Compound  Case  Theory  (1+/2+) double donor level above the valence band [eV]  (0/1+) donor level above the valence band [eV]  (2-/0) transition level above the valence band [eV]
monoclinic HfO2  O-Si pair (O_i–Si_Hf)  PBE0  0.93  1.53  2.86